Simulation summary

[r2SCAN] NiCrV2 (P4/mmm, tetragonal): net magnetic moment μ = 0.41 μB/atom
[r2SCAN+rVV10] La3Ga4Ge4 (Immm), (001) surface: surface formation energy = 0.68 J m-2
[r2SCAN] Ir2SmB2 (Fddd, orthorhombic): average Bader volume of Sm = 17.6 Å3, average Bader volume of Ir = 19.7 Å3, average Bader volume of B = 8.5 Å3
[HSE06] BiNa3Se4 (Cmmm, orthorhombic): calculated band gap Eg = 0.00 eV